First-principles data

We ran DFT-r2SCAN on orthorhombic CuLaSe<sub>3</sub>Sr in No. 62 and found that its cell volume is 606.0 Å³ and its number of atoms in the cell is 24.